KNO2 (Imm2, No. 44) by r2SCAN -> volume of the unit cell 147.4 Å³, number of formula units Z 2